{"formula": "Y4ZrAg5", "sg": "P4/mmm", "xc": "r2SCAN", "magnetic moment per atom [Bohr magnetons per atom]": 0.12}
{"formula": "Sr4Mn3Ge3O15", "sg": "P63/m", "xc": "r2SCAN+U", "magnetic moment per atom [Bohr magnetons per atom]": 0.44}
{"formula": "tetragonal MnFeSbO6", "sg": "P4_2nm, #102", "xc": "r2SCAN+U", "magnetic moment per atom [Bohr magnetons per atom]": 0.00}
{"formula": "ScCo4Au", "sg": "F-43m", "xc": "r2SCAN", "magnetic moment per atom [Bohr magnetons per atom]": 1.06}
{"formula": "orthorhombic Sr5P2O2", "sg": "Pbcm, #57", "xc": "r2SCAN", "magnetic moment per atom [Bohr magnetons per atom]": 0.00}
{"formula": "tetragonal Ba2SrCr2O6", "sg": "I4/mmm, #139", "xc": "r2SCAN+U", "magnetic moment per atom [Bohr magnetons per atom]": 0.00}
{"formula": "V2Cr2GaSnC2", "sg": "P-3m1", "case": "2 + 2 superlattice", "xc": "PBEsol", "magnetic moment per atom [Bohr magnetons per atom]": 0.06}
{"formula": "tetragonal Sr2K2NiO2Se2", "sg": "I4/mmm, #139", "xc": "PBEsol", "magnetic moment per atom [Bohr magnetons per atom]": 0.13}